First-principles data

rutile germanium(IV) oxide, (001) plane strained biaxially by +1.5% by PBEsol -> theoretical direct gap Eg,dir 1.455 eV; vs experiment: unstrained GeO2 (rutile, P42/mnm): band gap = 4.68 eV
PbFCl-type calcium fluoride bromide (space group No. 129) by r2SCAN+rVV10 -> E_exfol 16.7 meV/Å²